crystal & space group & case & method & remark & total magnetic moment per atom [μ_B/atom] \\
\hline
rhombohedral Mg$_{13}$Se$_{7}$S$_{6}$ & R-3m & - & DFT-r2SCAN & - & 0.0 \\
tetragonal Bi$_{2}$PrO$_{4}$Cl & P4/mmm & - & vdW-DF-cx & 4f moments left out & 0.0 \\
monoclinic PuCu$_{2}$Ra$_{2}$S$_{5}$ & C2/m & - & r²SCAN+rVV10 & - & 0.4 \\
trigonal Bi$_{3}$Mn$_{4}$O$_{12}$(NO$_{3}$) (bismuth manganese oxynitrate) & P312 & - & r²SCAN+U+rVV10 & - & 0.0 \\
tetragonal NpP$_{2}$ & P4/nmm & - & DFT-PBEsol & - & 0.9 \\
Sm2CN2O2 & P-3m1 & - & DFT-PBEsol & - & 1.4 \\
tetragonal MnScGe(001) & P4/nmm & 20.2 Å film & DFT-r2SCAN & - & 1.3 \\
cubic AlNi$_{6}$Sc$_{12}$ & Im-3 & - & r²SCAN+rVV10 & the magnetic order is undecided & 0.1 \\
monoclinic VInSe$_{2}$ & Cm & - & r²SCAN+rVV10 & - & 0.5 \\
Nb6Mn6ZnGaSi4 & P3 & - & DFT-r2SCAN & - & 1.0 \\
VPtS3Se & P3m1 & spins ferromagnetic & HSE06+D3(BJ) & - & 0.2 \\
Ti2FeIr2PdAl2 & P-4m2 & - & WC & - & 0.1 \\
VMn3Se6 & R-3 & -0.8% biaxial strain in the (0001) plane & DFT-r2SCAN & - & 1.4 \\
rhombohedral AgCrS$_{2}$ (silver chromium disulfide) & R3m & - & DFT-r2SCAN & - & 0.0 \\
Y3RuO7 & Amm2 & - & DFT-r2SCAN & - & 0.0 \\
monoclinic ZrCrAgS$_{4}$ & P2$_{1}$/m & - & DFT-r2SCAN & - & 0.4 \\
tetragonal ScLa$_{2}$Si$_{2}$ & P4/mbm & - & DFT-r2SCAN & - & 0.1 \\
monoclinic WP$_{5}$O$_{15}$ & P2$_{1}$/m & - & r²SCAN+U+rVV10 & - & 0.0 \\
rhombohedral ReKCl$_{6}$ & R-3 & - & MS-B86bl & - & 0.2 \\
trigonal Al$_{3}$La$_{9}$N$_{2}$ & P-3m1 & - & DFT-r2SCAN & - & 0.1 \\
rhombohedral NiZnO$_{2}$ & R3m & spins parallel & DFT-PBEsol & - & 0.5 \\
brannerite-type MnV2O6 & C2/m & - & r²SCAN+U & - & 0.6 \\
C15 LaPt2 & Fd-3m & - & SCAN & - & 0.0 \\
Co4AgRu5 & P4/mmm & +2% uniaxial strain along [100], other dimensions held & DFT-PBEsol & doubtful & 0.4 \\
rhombohedral Co$_{13}$Mn$_{8}$Sb$_{8}$ & R3m & - & DFT-r2SCAN & - & 1.3 \\
orthorhombic Ho$_{2}$BaTe$_{4}$ & Pnma & - & r²SCAN+rVV10 & 4f moments left out & 0.0 \\
orthorhombic FeWSi & Pnma & - & DFT-r2SCAN & - & 0.0 \\
orthorhombic FeH$_{2}$Cl$_{2}$ & Cccm & - & r²SCAN+U+rVV10 & - & 0.0 \\
natrochalcite Cu$_{2}$NaH$_{3}$S$_{2}$O$_{10}$ & - & - & r²SCAN+U & - & 0.0 \\
rhombohedral Bi$_{6}$IrO$_{12}$ & No. 148 & - & DFT-r2SCAN & - & 0.0 \\
CsNpWO6 & Imma & - & r²SCAN+U & - & 0.0 \\
cubic VHf & Pm-3m & - & DFT (LDA) & - & 0.5 \\